Calculated properties

NaYb(BH4)4 (space group C2/c) / DFT (r2SCAN) / unit-cell volume (Z = 4): 889.7 Å³
Zr4S7Se (space group R3m) / BLYP / unit-cell volume (hexagonal axes): 923.0 Å³ / number of formula units Z: 3
NaNO2 (space group Imm2) / MACE-MPA-0 (machine-learned potential) / unit-cell volume (Z = 2): 112.3 Å³
MgSe2 (space group I4/mcm) / DFT (r2SCAN) / unit-cell volume (Z = 4): 251.4 Å³